Calculated properties

compound	space group	method	result
rhombohedral Ti4NpS8	R-3m	DFT (r2SCAN)	shortest Ti–S distance 2.43 Å; shortest Np–S distance 2.73 Å
ScRu4Ge3	I4/mmm	DFT (r2SCAN)	shortest Ru–Ge distance 2.56 Å; shortest Sc–Ru distance 2.69 Å
cubic Cu3TlS3	Pm-3n	DFT (r2SCAN)	shortest Cu–S distance 2.28 Å; shortest Tl–Cu distance 3.60 Å
Ba2CaAl2As4	C2/m	r2SCAN+rVV10	shortest Al–As distance 2.39 Å; shortest Ca–As distance 2.95 Å; shortest Ba–As distance 3.31 Å
monoclinic Ag2SrSbCl8	P2/m	r2SCAN+rVV10	shortest Sb–Cl distance 2.56 Å; shortest Ag–Cl distance 2.65 Å; shortest Sr–Cl distance 2.78 Å
hexagonal InK6S4	P6_3mc	r2SCAN+rVV10	shortest In–S distance 2.51 Å; shortest K–S distance 3.20 Å
tetragonal CuMg3Sc4	P4/mmm	DFT (r2SCAN)	shortest Sc–Cu distance 2.78 Å; shortest Sc–Mg distance 3.18 Å
monoclinic NbU3Rb2O12	C2/m	r2SCAN+U	shortest Nb–O distance 1.98 Å; shortest U–O distance 2.06 Å; shortest Rb–O distance 3.07 Å
Pd2Si	I4/mmm	DFT (r2SCAN)	shortest Pd–Si distance 2.46 Å
orthorhombic Pt2Mg2Sc	Pmmn	DFT (r2SCAN)	shortest Mg–Pt distance 2.70 Å; shortest Sc–Pt distance 2.73 Å
TlAgCuBr3	P21/m	r2SCAN+rVV10	shortest Cu–Br distance 2.43 Å; shortest Ag–Br distance 2.77 Å; shortest Tl–Br distance 3.22 Å
monoclinic GaInBr2	P2_1/m	r2SCAN+rVV10	shortest Ga–Br distance 2.74 Å; shortest In–Br distance 3.04 Å
Na3Bi	Fm-3m	r2SCAN+rVV10	shortest Na–Bi distance 3.28 Å; closest Na–Na contact distance 3.28 Å
orthorhombic RhPdRbF6	Imma	DFT (r2SCAN)	shortest Rh–F distance 1.97 Å; shortest Pd–F distance 2.14 Å; shortest Rb–F distance 2.92 Å
orthorhombic Sn3Nb	Imm2	DFT (r2SCAN)	shortest Nb–Sn distance 2.85 Å; closest Sn–Sn contact distance 2.97 Å
tetragonal Zr2YbH7	I4mm	DFT (r2SCAN)	shortest Zr–H distance 2.00 Å; closest H–H contact distance 2.09 Å; shortest Yb–H distance 2.26 Å
tetragonal SnInAu14	P4/mmm	DFT (r2SCAN)	closest Au–Au contact distance 2.90 Å; shortest Au–In distance 2.94 Å; shortest Au–Sn distance 2.96 Å
rhombohedral Al2ZnPt4La	R-3m	DFT (r2SCAN)	shortest Pt–Zn distance 2.54 Å; shortest Pt–Al distance 2.55 Å; shortest La–Pt distance 3.14 Å
orthorhombic Cr2WB4	Immm	DFT (r2SCAN)	closest B–B contact distance 1.77 Å; shortest Cr–B distance 2.17 Å; shortest W–B distance 2.35 Å
RbCr3S5	C2/m	DFT (r2SCAN)	shortest Cr–S distance 2.35 Å; shortest Rb–S distance 3.28 Å
monoclinic Cu2Pd2Nb	C2/m	DFT (r2SCAN)	closest Cu–Cu contact distance 2.63 Å; shortest Nb–Pd distance 2.66 Å
Fr2PbBi2	C2/m	r2SCAN+rVV10	closest Bi–Bi contact distance 3.07 Å; shortest Pb–Bi distance 3.12 Å; shortest Fr–Bi distance 3.81 Å; shortest Fr–Pb distance 3.89 Å
Ba2Pb(OH)6	R-3	r2SCAN+rVV10	shortest O–H distance 0.98 Å; shortest Pb–O distance 2.55 Å; shortest Ba–O distance 2.68 Å
monoclinic Pd3CoFe	P2_1/m	DFT (r2SCAN)	shortest Co–Pd distance 2.56 Å; shortest Fe–Co distance 2.64 Å; shortest Fe–Pd distance 2.65 Å